| Formula | Space group | Functional | Result | experiment |
|---|---|---|---|---|
| Ga$_4$GeSb$_2$Se | I$\bar{4}$2m, no. 121 | r2SCAN+rVV10 | κ$_L$ along a at 300 K (BTE, r2SCAN) 10.08 W m⁻¹ K⁻¹; component of the lattice thermal conductivity tensor along b at 300 K (DFT-r2SCAN, BTE) 10.08 W m⁻¹ K⁻¹; lattice thermal conductivity along [001] at 300 K obtained by solving the BTE with r2SCAN force constants 9.41 W m⁻¹ K⁻¹; phonon MFP at 50% of cumulative κ$_L$ at 300 K from the Boltzmann transport equation with r2SCAN 100.2 nm; isotopically pure average lattice thermal conductivity at 300 K (r2SCAN, BTE) 10.03 W m⁻¹ K⁻¹; 4-phonon to total scattering rate ratio τ$_{4ph}$⁻¹/τ$_{tot}$⁻¹ for heat-carrying modes at 300 K (r2SCAN with dispersion correction) 11.2 % | - |
| CuPt-ordered GaAs$_{0.5}$P$_{0.5}$ | - | DFT (r2SCAN) | κ$_L$ along a at 300 K (BTE, r2SCAN) 43.44 W m⁻¹ K⁻¹; component of the lattice thermal conductivity tensor along b at 300 K (DFT-r2SCAN, BTE) 43.44 W m⁻¹ K⁻¹; lattice thermal conductivity along [001] at 300 K obtained by solving the BTE with r2SCAN force constants 39.32 W m⁻¹ K⁻¹; phonon MFP at 50% of cumulative κ$_L$ at 300 K from the Boltzmann transport equation with r2SCAN 343.2 nm; isotopically pure average lattice thermal conductivity at 300 K (r2SCAN, BTE) 43.27 W m⁻¹ K⁻¹; Γ$_{4ph}$/Γ$_{total}$ of heat-carrying phonons at 300 K (r2SCAN, BTE) 8.0 % | GaAs0.5P0.5 (alloy, F-43m): thermal conductivity = 0.14 W/(cm K), or 14 W/(m K) (polycrystal, 273 K, Te-, Se- or Si-doped, n = 2-4e18 cm-3) |
| GaN | R3m, no. 160 | DFT (r2SCAN) | κ$_L$ along a at 300 K (BTE, r2SCAN) 192.56 W m⁻¹ K⁻¹; component of the lattice thermal conductivity tensor along b at 300 K (DFT-r2SCAN, BTE) 192.56 W m⁻¹ K⁻¹; lattice thermal conductivity along [001] at 300 K obtained by solving the BTE with r2SCAN force constants 185.03 W m⁻¹ K⁻¹; phonon MFP at 50% of cumulative κ$_L$ at 300 K from the Boltzmann transport equation with r2SCAN 313.3 nm; isotopically pure average lattice thermal conductivity at 300 K (r2SCAN, BTE) 262.67 W m⁻¹ K⁻¹; Γ$_{4ph}$/Γ$_{total}$ of heat-carrying phonons at 300 K (r2SCAN, BTE) 5.5 % | GaN (P63mc): thermal conductivity = 2 W/(cm K) (single crystal, 1e+18 carriers per cm³, in the basal plane, 298 K, n-type, laser flash); GaN (wurtzite, P63mc): thermal conductivity = 225 W/(m K) (along c, low defect density, natural isotopes) |
| cubic GaSb | - | r2SCAN+rVV10 | κ$_L$ along a at 300 K (BTE, r2SCAN) 37.55 W m⁻¹ K⁻¹; component of the lattice thermal conductivity tensor along b at 300 K (DFT-r2SCAN, BTE) 37.55 W m⁻¹ K⁻¹; lattice thermal conductivity along [001] at 300 K obtained by solving the BTE with r2SCAN force constants 37.55 W m⁻¹ K⁻¹; phonon MFP at 50% of cumulative κ$_L$ at 300 K from the Boltzmann transport equation with r2SCAN 459.2 nm; isotopically pure average lattice thermal conductivity at 300 K (r2SCAN, BTE) 38.49 W m⁻¹ K⁻¹; Γ$_{4ph}$/Γ$_{total}$ of heat-carrying phonons at 300 K (r2SCAN, BTE) 22.3 % | thermal conductivity = 0.33 W/(cm K) (zincblende), thermal conductivity = 0.33 W/(cm K) (cubic, 300 K) |
| InSiS$_3$ | P$\bar{3}$1m, no. 162 | r2SCAN+rVV10 | κ$_L$ along a at 300 K (BTE, r2SCAN) 6.84 W m⁻¹ K⁻¹; component of the lattice thermal conductivity tensor along b at 300 K (DFT-r2SCAN, BTE) 6.84 W m⁻¹ K⁻¹; lattice thermal conductivity along [001] at 300 K obtained by solving the BTE with r2SCAN force constants 2.12 W m⁻¹ K⁻¹; phonon MFP at 50% of cumulative κ$_L$ at 300 K from the Boltzmann transport equation with r2SCAN 89.1 nm; isotopically pure average lattice thermal conductivity at 300 K (r2SCAN, BTE) 5.29 W m⁻¹ K⁻¹; Γ$_{4ph}$/Γ$_{total}$ of heat-carrying phonons at 300 K (r2SCAN, BTE) 6.4 % | - |